Computed values

- InAuNb4 in Cmmm: PBEsol+SOC temperature coefficient of resistivity at 300 K 0.36 % per K, 77 K resistivity 3.3 μΩ cm, 8 nm wire resistivity at 300 K along the best of three axes 29 μΩ cm, current-weighted carrier mean free path ℓ (300 K) 5.9 nm, Drude lifetime τD at T = 300 K 9.1 fs, electronic thermal conductivity from the Wiedemann–Franz law at 300 K 32 W/(m K)
- PtCaSi in P213: PBEsol+SOC temperature coefficient of resistivity at 300 K 0.37 % per K, 77 K resistivity 5.7 μΩ cm, 8 nm wire resistivity at 300 K along the best of three axes 63 μΩ cm, current-weighted carrier mean free path ℓ (300 K) 12 nm, Drude lifetime τD at T = 300 K 21 fs, electronic thermal conductivity from the Wiedemann–Franz law at 300 K 22 W/(m K)
- ZnY4Te3 in Cmmm: r2SCAN temperature coefficient of resistivity at 300 K 0.35 % per K, 77 K resistivity 7.6 μΩ cm, 8 nm wire resistivity at 300 K along the best of three axes 66 μΩ cm, current-weighted carrier mean free path ℓ (300 K) 11 nm, Drude lifetime τD at T = 300 K 20 fs, electronic thermal conductivity from the Wiedemann–Franz law at 300 K 18 W/(m K)
- Mo2Si in I4/mcm: r2SCAN temperature coefficient of resistivity at 300 K 0.38 % per K, 77 K resistivity 4.5 μΩ cm, 8 nm wire resistivity at 300 K along the best of three axes 27 μΩ cm, current-weighted carrier mean free path ℓ (300 K) 3.1 nm, Drude lifetime τD at T = 300 K 6.0 fs, electronic thermal conductivity from the Wiedemann–Franz law at 300 K 21 W/(m K)
- Zn2Ba in C2/c: r2SCAN temperature coefficient of resistivity at 300 K 0.34 % per K, 77 K resistivity 17 μΩ cm, 8 nm wire resistivity at 300 K along the best of three axes 95 μΩ cm, current-weighted carrier mean free path ℓ (300 K) 3.2 nm, Drude lifetime τD at T = 300 K 5.0 fs, electronic thermal conductivity from the Wiedemann–Franz law at 300 K 9.5 W/(m K)
- Ag3YCa2 in P4/mmm: r2SCAN temperature coefficient of resistivity at 300 K 0.35 % per K, 77 K resistivity 3.7 μΩ cm, 8 nm wire resistivity at 300 K along the best of three axes 23 μΩ cm, current-weighted carrier mean free path ℓ (300 K) 7.2 nm, Drude lifetime τD at T = 300 K 11 fs, electronic thermal conductivity from the Wiedemann–Franz law at 300 K 41 W/(m K)
- BiNiSe in P213: PBEsol+SOC temperature coefficient of resistivity at 300 K 0.36 % per K, 77 K resistivity 7.8 μΩ cm, 8 nm wire resistivity at 300 K along the best of three axes 81 μΩ cm, current-weighted carrier mean free path ℓ (300 K) 5.8 nm, Drude lifetime τD at T = 300 K 14 fs, electronic thermal conductivity from the Wiedemann–Franz law at 300 K 16 W/(m K)
- CoZr6As2 in P-62m: r2SCAN temperature coefficient of resistivity at 300 K 0.36 % per K, 77 K resistivity 10 μΩ cm, 8 nm wire resistivity at 300 K along the best of three axes 36 μΩ cm, current-weighted carrier mean free path ℓ (300 K) 2.9 nm, Drude lifetime τD at T = 300 K 7.5 fs, electronic thermal conductivity from the Wiedemann–Franz law at 300 K 12 W/(m K)
- Pt3Ca2Si in R-3m: r2SCAN temperature coefficient of resistivity at 300 K 0.36 % per K, 77 K resistivity 3.6 μΩ cm, 8 nm wire resistivity at 300 K along the best of three axes 22 μΩ cm, current-weighted carrier mean free path ℓ (300 K) 7.2 nm, Drude lifetime τD at T = 300 K 9.0 fs, electronic thermal conductivity from the Wiedemann–Franz law at 300 K 33 W/(m K)
- La5AsTe4 in I4/mmm: r2SCAN temperature coefficient of resistivity at 300 K 0.34 % per K, 77 K resistivity 7.0 μΩ cm, 8 nm wire resistivity at 300 K along the best of three axes 47 μΩ cm, current-weighted carrier mean free path ℓ (300 K) 6.1 nm, Drude lifetime τD at T = 300 K 9.7 fs, electronic thermal conductivity from the Wiedemann–Franz law at 300 K 22 W/(m K)
- ScPt5Si in P4/mmm: PBEsol+SOC temperature coefficient of resistivity at 300 K 0.36 % per K, 77 K resistivity 2.5 μΩ cm, 8 nm wire resistivity at 300 K along the best of three axes 26 μΩ cm, current-weighted carrier mean free path ℓ (300 K) 15 nm, Drude lifetime τD at T = 300 K 22 fs, electronic thermal conductivity from the Wiedemann–Franz law at 300 K 52 W/(m K)
- Al7Ga6Y4 in Im-3m: r2SCAN temperature coefficient of resistivity at 300 K 0.37 % per K, 77 K resistivity 4.0 μΩ cm, 8 nm wire resistivity at 300 K along the best of three axes 47 μΩ cm, current-weighted carrier mean free path ℓ (300 K) 8.1 nm, Drude lifetime τD at T = 300 K 10 fs, electronic thermal conductivity from the Wiedemann–Franz law at 300 K 28 W/(m K)